PET-MAD-S 1.6 (machine-learned potential) predicts that C [R-3] has a unit cell volume (hexagonal axes, 24 atoms) of 135.4 Å³.
r²SCAN+rVV10 predicts that BaDyCuTe3 [Cmcm] has a volume of the unit cell of 737.3 Å³ and a number of formula units Z of 4.
EAM (force field) predicts that TiMo6 [Fmmm] has a volume of the conventional unit cell (Z = 4) of 444.0 Å³.
r²SCAN+SOC predicts that MgSn3 [P6_3/mmc] has a unit cell volume (8 atoms) of 203.4 Å³.
r2SCAN predicts that IrSi2 [Fm-3m] has a unit-cell volume (12 atoms) of 183.2 Å³ and a volume per atom of 15.27 Å³.
PBEsol gives SiSO [I2_12_12_1] a volume of the conventional unit cell of 219.4 Å³, a number of formula units Z of 4 and a volume per atom of 18.28 Å³.
r2SCAN gives MnPd3Zn2 [P2/m] a unit-cell volume (Z = 1) of 85.38 Å³ and a volume per atom of 14.23 Å³.
r2SCAN predicts that RuIr2Cu [P4/mmm] has a volume of the conventional unit cell (4 atoms) of 53.70 Å³ and a volume per atom of 13.43 Å³.
PET-OMAD-S (machine-learned potential) gives CaSnNP [R3m] a unit cell volume (hexagonal axes) of 205.3 Å³ and a number of formula units Z of 3.
r2SCAN gives CdHgZn2Te4 [P-42m] a cell volume V of 254.5 Å³ and a number of atoms in the cell of 8.
BEEF-vdW gives Ba4Zn [I4/m] a cell volume of 505.0 Å³ and a number of atoms in the cell of 10.
r²SCAN+rVV10 gives SiBrCl [Cmcm] a conventional cell volume of 790.3 Å³ and a number of atoms in the cell of 24.
r²SCAN+rVV10 predicts that Lu2In3P5 [P3m1] has a cell volume of 1881 Å³ and a number of atoms in the cell of 80.
HSE12s gives Al [R-3m] a volume of the conventional unit cell (hexagonal axes, 9 atoms) of 147.4 Å³ and a volume per atom of 16.38 Å³.
r2SCAN predicts that Ba2Ge [Pnma] has a cell volume V (Z = 4) of 468.5 Å³.
PBEsol gives CuCd2ScTe4 [C2] a cell volume (16 atoms) of 508.3 Å³.